Computed values

F9H3Pa in Cc, #9 was studied in r2SCAN+rVV10, where its magnetic moment equals 1.00 μB per formula unit.

AsITe in P2_1/m, #11 was studied in r2SCAN+D4, where its total spin moment equals 0.00 μB/formula unit.

Within r²SCAN, CoNb3Se6 in P6_322, #182 is found to have a magnetic moment per formula unit of 0.00 μB.

Within r2SCAN+rVV10, K2Sc6Te9 in P-31m, #162 is found to have a total spin moment of 0.00 μB/formula unit.

MnNi7 in P-6m2, #187 was studied in PBEsol (remark: another spin order may be lower), where its total spin moment equals 7.52 μB per formula unit.

Se4TeZn5 in R3m, #160 was studied in r2SCAN+rVV10, where its magnetic moment equals 0.00 μB per formula unit.

SnReSe4 in P2/m was studied in LDA, where its net moment per formula unit equals 0.03 μB.

Within r2SCAN+U, iron tetrapolyvanadate in P4/m, #83 is found to have a total magnetic moment per formula unit of 0.00 μB.